Calculations on CaHgCl2 [R-3m] with PET-OMat-S (machine-learned potential) (remark: doubtful: it relaxed to a cell whose proportions differ from the given one's by over 8%) yield a unit cell volume (hexagonal axes, 12 atoms) of 451.5 Å³.

With DFT (PBEsol), we obtain for MnCo3Ga2 [P4/mmm] a conventional cell volume (6 atoms) of 68.10 Å³.

With PET-OMat-S (machine-learned potential), we obtain for Ta3Nb3C2N4 [Cm] a volume of the conventional unit cell of 284.2 Å³ and a number of formula units Z of 2.

With DFT (PBE), we obtain for CsSbF6 (cesium hexafluoroantimonate) [P63mc] a cell volume of 608.0 Å³, a number of atoms in the cell of 16 and a volume per atom of 38.00 Å³.

With r2SCAN+U, we obtain for Fr2KNiF6 [I4/mmm] a cell volume V of 369.0 Å³, a number of formula units Z of 2 and a volume per atom of 18.45 Å³.

With r2SCAN+rVV10, we obtain for In4N3 [I-4m2] a unit cell volume (Z = 6) of 724.5 Å³ and a volume per atom of 17.25 Å³.

Calculations on ScNaSSe [R3m] with DFT-LDA yield a unit cell volume (hexagonal axes, 12 atoms) of 271.7 Å³ and a volume per atom of 22.64 Å³.

Calculations on KIBr2 [R-3m] with HSE06 hybrid DFT yield a unit-cell volume (hexagonal axes, Z = 3) of 601.2 Å³.

Calculations on Zn2STe [P3m1] with PET-OMat-S (machine-learned potential) yield a cell volume of 99.24 Å³ and a number of atoms in the cell of 4.

With HSE06+D3, we obtain for TeO2 (tellurium dioxide) [Pca21] a volume of the unit cell of 172.9 Å³ and a number of formula units Z of 4.

Calculations on RuO2 [P42/mnm] with HSE12s yield a unit cell volume of 60.53 Å³ and a number of formula units Z of 2.

With PET-OMat-S (machine-learned potential), we obtain for NbP (niobium phosphide) [Cmcm] a conventional cell volume (Z = 4) of 124.4 Å³.